Computed values

DFT (LDA) run on monoclinic Cs1 F6 Ge2 K1 (Pm, monoclinic) finished: unit cell volume = 178.9 Å³, number of formula units Z = 1
DFT-r2SCAN run on hexagonal CmF3 (P63/mmc, hexagonal) finished: unit cell volume = 103.0 Å³, number of atoms in the cell = 8
DFT-r2SCAN run on rock-salt SrPo finished: cell volume = 322.5 Å³, number of atoms in the cell = 8
DFT-r2SCAN run on YTa2N4 (Cmcm) finished: cell volume V (28 atoms) = 326.8 Å³, volume per atom = 11.67 Å³
EAM (force field) run on orthorhombic Au1 Co1 Fe3 Pd1 (Amm2, orthorhombic) finished: cell volume = 156.1 Å³, number of formula units Z = 2
r2SCAN+rVV10 run on monoclinic Al1 Be1 H1 O5 Si1 (P21/c, monoclinic) finished: unit cell volume (36 atoms) = 309.6 Å³
DFT-PBEsol run on wurtzite AlSb (P63mc) (remark: doubtful) finished: unit cell volume = 117.3 Å³, number of formula units Z = 2, volume per atom = 29.33 Å³
PET-OMat-S (machine-learned potential) run on orthorhombic Ge1 Mn1 Ni1 (Pnma, orthorhombic) finished: unit cell volume = 156.6 Å³, number of atoms in the cell = 12, volume per atom = 13.05 Å³
DFT (LDA) run on cubic In1 Ir1 Ru1 Ti1 (F-43m, cubic) finished: volume of the unit cell (Z = 4) = 238.2 Å³
DFT-PBE run on rock-salt ScSe (Fm-3m) finished: cell volume V = 163.9 Å³, number of atoms in the cell = 8
DFT-r2SCAN run on cubic H1 N1 Zr1 (F-43m, cubic) finished: cell volume V (Z = 4) = 125.5 Å³, volume per atom = 10.46 Å³
DFT-PBEsol run on orthorhombic Cu1 Ga1 O6 Sn2 (Pmm2, orthorhombic) finished: cell volume = 119.0 Å³, number of atoms in the cell = 10
DFT (LDA) run on AgMn2TlTe4 (I-42m) finished: unit cell volume (16 atoms) = 491.5 Å³
DFT-r2SCAN run on orthorhombic Mn1 Pd4 (Cmmm, orthorhombic) finished: unit cell volume (20 atoms) = 297.2 Å³
PET-OMAD-S (machine-learned potential) run on trigonal Cd1 Pb1 S2 (P3m1, trigonal) finished: cell volume = 116.7 Å³, number of formula units Z = 1
DFT-r2SCAN run on trigonal Au20 Co18 Ge3 (P-3, trigonal) finished: unit-cell volume = 596.6 Å³, number of atoms in the cell = 41
r2SCAN+U+rVV10 run on orthorhombic Ag1 Fe1 O4 Se1 (Imma, orthorhombic) finished: conventional cell volume (28 atoms) = 352.2 Å³, volume per atom = 12.58 Å³
r2SCAN+U run on triclinic Fe8 O24 V7 (P1, triclinic) finished: unit-cell volume = 401.7 Å³, number of atoms in the cell = 39
DFT-r2SCAN run on tetragonal Be2 O7 Si1 Y2 (P-421m, tetragonal) finished: unit-cell volume (24 atoms) = 252.2 Å³, volume per atom = 10.51 Å³
r2SCAN+rVV10 run on rhombohedral Co1 Fe1 Sb1 Sn1 Ta2 (R3m, rhombohedral) finished: unit cell volume (hexagonal axes, Z = 3) = 308.0 Å³
OFR2 run on monoclinic Nb2 Ta3 (C2/m, monoclinic) finished: volume of the conventional unit cell = 177.5 Å³, number of formula units Z = 2
r2SCAN+SOC run on tetragonal Br1 Cl4 I1 Rb2 S1 (I4mm, tetragonal) finished: unit cell volume (Z = 2) = 552.6 Å³
PET-OMAD-S (machine-learned potential) run on BaScAuTe3 (P21/m) finished: cell volume (Z = 2) = 356.8 Å³
SCAN run on antifluorite Mg2Sn finished: cell volume (Z = 4) = 304.0 Å³